DFT results

Q: What does PBEsol give for Cd5 S3 Te3 Zn1 in No. 8?
A: The formation energy per atom is -0.5 eV per atom.

Task: estimate the r2SCAN result for Co1 Ga1 Y2 in No. 11.
Answer: shear modulus 22.1 GPa, E 59.4 GPa, Poisson ratio 0.35, D_calc 5.71 g/cm3, bulk modulus −V(∂P/∂V) 64.0 GPa and universal anisotropy index A^U 1.9

Task: estimate the r2SCAN result for S1 Zr2 in No. 164.
Answer: calculated energy band gap 0.0 eV

Q: What does HSEsol give for LiBiO2 in Pmn21?
A: The formation energy per atom is -1.5 eV per atom.

Q: What does r2SCAN+rVV10 give for As2 S1 Se2 in No. 160?
A: The E_exfol is 20.9 meV/Å², the E_exfol/atom is 50 meV atom⁻¹, the vacuum potential jump across the isolated layer is 0.51 eV and the single-layer thickness (outermost atoms, center to center) is 6.35 Å.

Task: estimate the r2SCAN result for B1 O3 Rb3 in No. 14.
Answer: D_calc 3.96 g/cm3, energy relative to the most stable decomposition products 6 meV atom⁻¹ and cohesive energy of the solid 4.46 eV per atom

Q: What does r2SCAN give for Nb6 Pd1 Ta5 in No. 71?
A: The electric field gradient (EFG) V_zz at palladium nuclei is -1.04 ×10²¹ V/m², the EFG asymmetry parameter η at the Pd site is 0.26, the magnitude of the Pd quadrupole coupling constant is 16.5 MHz and the highest ν_NQR(Pd) is 4.90 MHz.

Q: What does r2SCAN give for Si3P4 in P63/m?
A: The lowest ω_opt(Γ) (< 0 if imaginary) is -146.2 1/cm.

Task: estimate the r2SCAN result for Al2 Ge2 Ra3 in No. 71.
Answer: Al 3p orbital occupancy per atom 2.5, centre of gravity of the occupied Al 3p states with respect to the Fermi energy -2.56 eV, Ge 4s orbital occupancy per atom 1.5, centre of gravity of the occupied Ge 4s states with respect to the Fermi energy -8.08 eV, Ge 4p orbital occupancy per atom 3.7 and centre of gravity of the occupied Ge 4p states with respect to the Fermi energy -1.82 eV

Task: estimate the r2SCAN result for O18 Se5 Sr2 V3 in No. 62 (remark: in its own antiferromagnetic order).
Answer: total magnetic moment per atom 0.0 Bohr magnetons per atom

Task: estimate the HSE06 result for Au1 O2 Sc1 in No. 166.
Answer: calculated E_g (direct) 2.95 eV, calculated E_gap with SO coupling 2.70 eV and calculated direct gap E_g,dir with spin-orbit coupling included 2.70 eV

Task: estimate the LDA result for the point defect Cu_{C}[0] (site 1 of 3) in CuN₃C₃H₄Cl in No. 2 (supercell of 24 atoms).
Answer: total magnetization of the cell 1 Bohr magnetons and maximum local spin moment 0.371 Bohr magnetons